DFT results

Crystal; Space group; Theory; Unit cell volume (hexagonal axes) [Å³]; Number of formula units Z; Volume per atom [Å³]
Ba₆MgZnSe₈; R32; MACE-MPA-0 (machine-learned potential); 1621; 3; 33.78